Simulation summary

Rb5LaO4 (space group Pmmn, no. 59) by an optimally tuned hybrid (PBE-based) => tuned share of exact exchange at short range 23.3 %, spread of the Wannier function that it's tuned on 1.69 Å²